First-principles data

Crystal & Symmetry & Method & r2SCAN λ$_{ep}$ at a hole doping of 0.1 h⁺/atom & r2SCAN ω$_{ln}$ for hole doping of 0.1 per atom [meV] & r2SCAN-based critical temperature for superconductivity in anisotropic theory under p-type doping of 0.1 holes per atom [K] & Superconducting T$_{c}$ at 0.1 holes/atom (r2SCAN) [K] \\
\hline
AgCuInGaTe$_{4}$ & I$\bar{4}$ & r2SCAN & 0.24 & 7.5 & 0.0 & 0.0 \\